Computed values

compound  symmetry  functional  result
Mg2AgAlS4  Ama2  DFT-PBEsol  volume of the unit cell (Z = 4) 693.4 Å³; volume per atom 21.67 Å³
rhombohedral praseodymium orthoaluminate  -  HSEsol  volume of the unit cell (hexagonal axes, 30 atoms) 314.1 Å³